Calculated properties

- silver osmium oxide AgOsO3 in #227: PBEsol volume of the conventional unit cell 1032 Å³, number of formula units Z 16
- SnSiO4 in P63mc: rigid-ion Morse (force field) unit cell volume 270.4 Å³, number of atoms in the cell 12
- magnesium vanadium oxide Mg6V2O9 in #162: HSE06 conventional cell volume 164.7 Å³, number of atoms in the cell 17, volume per atom 9.690 Å³
- manganese zinc oxide MnZnO2 in #187: PBEsol (remark: not the ground state) volume of the conventional unit cell 47.70 Å³, number of atoms in the cell 4, volume per atom 11.93 Å³
- intermetallic IrCu2 in #139: PBE unit cell volume 78.02 Å³, number of formula units Z 2
- F6FeKLiRb in #216: r²SCAN cell volume (Z = 4) 530.0 Å³, volume per atom 13.25 Å³
- hafnium cobalt platinum boride Hf2Co3Pt3B2 in #99: MACE-MPA-0 (machine-learned potential) unit cell volume 134.0 Å³, number of formula units Z 1
- half-Heusler BiPdSc in #216: r²SCAN conventional cell volume (Z = 4) 270.7 Å³, volume per atom 22.56 Å³
- H2Mg2O3 in #164: PBEsol+D3(BJ) unit-cell volume 56.54 Å³, number of formula units Z 1, volume per atom 8.077 Å³
- intermetallic Sr2Bi in #139: rSCAN unit-cell volume (12 atoms) 477.3 Å³, volume per atom 39.78 Å³
- niobium vanadium oxide NbV3O8 in #38: HSE06 unit-cell volume (Z = 2) 249.8 Å³
- CaAu in Pnma: r²SCAN unit cell volume (8 atoms) 200.8 Å³, volume per atom 25.10 Å³